Formula & Symmetry & Case & Theory & Remark & Result \\
\hline
Fe$_6$P$_4$Ti & P-6m2 & - & r2SCAN & - & V$_{zz}$(Ti) -0.93 ×10²¹ V/m²; η$_Q$(Ti) 0.00; Ti quadrupolar coupling constant C$_Q$ (absolute value) 5.55 MHz; highest-frequency Ti NQR line 1.19 MHz \\
AgF$_6$MgNi (010) & C2/c & terminated by Mg over 2 F and NiF$_2$ & r2SCAN+U & - & Ni magnetic moment (topmost sites, within atomic spheres) 1.72 μB; Ag magnetic moment (topmost sites, within atomic spheres) 0.54 μB \\
Cr$_3$Na$_3$Se$_8$Si & R-3m & - & r2SCAN & - & convex hull distance ΔE$_{hull}$ 19 meV atom⁻¹; cohesive energy 3.54 eV atom⁻¹; theoretical density 4.51 g/cm³ \\
FeK$_3$O$_8$P$_2$ & P-3m1 & - & r2SCAN+U & - & convex hull distance ΔE$_{hull}$ 11 meV atom⁻¹; theoretical density 3.20 g/cm³ \\
RbAuUSeS2 & Cmcm & - & r2SCAN+rVV10 & - & electron effective mass m* 3.50 mₑ \\
Ag$_3$AsO$_4$ & R3c & - & r2SCAN+SOC & The undoped crystal's own electrons and holes change the coefficient by 10 μV/K or more up to 10¹⁸ per cm³ at 300 K, up to 10²⁰ at 600 K and up to 10²⁰ at 900 K, and the second set's often at heavier doping and lower temperature too. Those values, of which some even have their sign reversed, hang on the gap, and on giving electrons and holes the same relaxation time. r2SCAN usually makes a gap too narrow. HSE06 gives these bands a gap of 1.40 eV & σ/τ at zero doping and T = 300 K 0.0029 ×10¹⁸ per Ω m s; σ/τ at zero doping and T = 600 K 0.30 ×10¹⁸ per Ω m s; σ/τ at zero doping and T = 900 K 1.7 ×10¹⁸ per Ω m s \\
ZnScRhO4 & Imma & - & r2SCAN & - & per-axis u$_{rms}$ of Rh at T = 0 K 3.0 pm; per-axis u$_{rms}$ of Rh at T = 300 K 5.5 pm \\
C$_2$H$_2$O$_4$Pb & P2$_1$2$_1$2$_1$ & - & r2SCAN+rVV10 & - & √⟨u²⟩ per Cartesian component for Pb at 0 K 0.038 Å; √⟨u²⟩ per Cartesian component for H at 0 K 0.154 Å; √⟨u²⟩ per Cartesian component for C at 0 K 0.066 Å; √⟨u²⟩ per Cartesian component for O at 0 K 0.074 Å \\